Calculated properties

Hf2MoPd (P4/mmm) | r2SCAN | bulk elastic modulus 164 GPa
CsHg5Cl11 (C2/m) | r2SCAN+rVV10 | bulk elastic modulus 16 GPa
ScAg2GaS4 (I-4) | MACE-MPA-0 (machine-learned potential) | bulk elastic modulus 53 GPa
Sc2ZnAl3 (R-3m) | MACE-MPA-0 (machine-learned potential) | bulk elastic modulus 92 GPa
PdPtCuIn (Pmmm) | r2SCAN | bulk elastic modulus 171 GPa
PbBiTeI3 (P-4m2) | r2SCAN+rVV10 | bulk elastic modulus 14 GPa
LaNi12B6 (Cmc21) | r2SCAN | bulk elastic modulus 204 GPa
C24H38Si2 (P-1) | r2SCAN+rVV10 | bulk elastic modulus 11 GPa
Sc3Cd2InO8 (Cm) | PBEsol | bulk elastic modulus 147 GPa
NaLiS (P4/nmm) | r2SCAN | bulk elastic modulus 38 GPa
SrCaCuSi3 (Fmmm) | r2SCAN | bulk elastic modulus 70 GPa
Ba4Te3 (R-3m) | r2SCAN+rVV10 | bulk elastic modulus 23 GPa
Sr3Pd7Au2 (R-3m) | r2SCAN | bulk elastic modulus 101 GPa
AgMg2InSe4 (Cm) | r2SCAN+rVV10 | bulk elastic modulus 47 GPa
Ti5GaSb3 (P63/mcm) | r2SCAN | bulk elastic modulus 124 GPa
ordered Y3SbTe1.5Se0.5 (C2/m) | r2SCAN+rVV10 | bulk elastic modulus 68 GPa